First-principles data

V3OF11 [P21] by r2SCAN+U+rVV10 → net magnetization 0.07 Bohr magnetons per atom
Ba2Co2ClF7 [No. 11] by r2SCAN+U → EFG tensor eigenvalue Vzz for Cl 9.14 ×10²¹ V/m², (Vxx − Vyy)/Vzz at the Cl site 0.25, modulus of the chlorine nuclear quadrupole coupling e²Qq/h 18.1 MHz, highest-frequency Cl NQR line 9.12 MHz
ScHfTaO6 [No. 102] by DFT (r2SCAN) → ab-plane effective electron mass 2.4 m₀, me* along c 1.2 m₀
TiWP4 [No. 8] by DFT (r2SCAN) → enthalpy of formation -0.64 eV/atom
Sc2InS [R-3m] by hybrid DFT (HSE06) → volume 20.8 Å^3/atom
LaPt3Al2 [P6/mmm], (10-10) surface, ending in LaPt over Al by DFT (r2SCAN) → E_vac − EF 3.68 eV
Sr12Cu6In [No. 204] by DFT (r2SCAN) → number of interstitial electrons per formula unit 1.15
single-layer MoS2/a-Ti0.8Y0.2O1.9 interface by r2SCAN with hybrid band edges (remark: a learned potential made the glass; this method failed its lab check) → valence band offset (barrier for holes) 1.788 eV
wolframite-type manganese molybdate, calculated at 600 K by r2SCAN+U → κ_lat (a axis) 2.5 W m-1 K-1, κL along b 1.6 W m-1 K-1, LTC along the c-axis 3.8 W m-1 K-1
AgPtCu2 [No. 10], m/n superlattice, m = 3, n = 3 by DFT (PBEsol) → volume 13.8 Å^3/atom
sinoite (disilicon dinitride oxide), complex of a substitutional Al impurity at the Si site and a substitutional C impurity at the N site (Al_Si–C_N) by DFT (r2SCAN) → metastable trap level Et − Ev (+/0) -0.19 eV
BaPtZn [No. 62] by DFT (r2SCAN) → average QTAIM atomic volume of Ba 26.8 Å3, average QTAIM atomic volume of Pt 31.4 Å3, average QTAIM atomic volume of Zn 18.3 Å3